GeTiO4 [Cc]; HSE06; lowest zone-centre optic mode frequency (negative when imaginary) 12.39 1/cm
tetragonal CoYSi [P4/nmm]; SevenNet-0 (machine-learned potential); lowest zone-centre optic mode frequency (negative when imaginary) 110.9 1/cm
tetragonal Zn2AuBaSi [I4mm]; PBEsol; lowest zone-centre optic mode frequency (negative when imaginary) 80.92 1/cm; ρph(300 K) in the ab plane 19.66 uOhm cm; phonon-limited resistivity along the c axis at 300 K 15.11 uOhm cm; electron-phonon mass enhancement parameter λ 0.415; electronic MFP λe (T = 300 K) 8.732 nm
tetragonal KS8 [I4/mmm]; PBEsol; lowest zone-centre optic mode frequency (negative when imaginary) -216.0 1/cm
Tl2BaCd2O4 [C2/m]; PBEsol; lowest zone-centre optic mode frequency (negative when imaginary) 13.51 1/cm
LaInF6 [Fm-3m], +2% biaxial strain in the (001) plane, other dimensions held; PET-MAD-S 1.6 (machine-learned potential); lowest zone-centre optic mode frequency (negative when imaginary) 40.91 1/cm
monoclinic SnCdO3 [P21/m], -1.5% axial strain in the [010] direction; PBEsol; lowest zone-centre optic mode frequency (negative when imaginary) 51.47 1/cm
Si7C [I-42m], at 2.5 GPa; PBEsol; lowest zone-centre optic mode frequency (negative when imaginary) 150.4 1/cm; average lattice thermal conductivity at 300 K 73.98 W/(m·K); κ_lat ⊥ c at 300 K 77.99 W/(m·K); c-axis lattice thermal conductivity at 300 K 65.97 W/(m·K); lattice thermal conductivity (κxx + κyy + κzz)/3 at 300 K with one isotope per element 77.30 W/(m·K)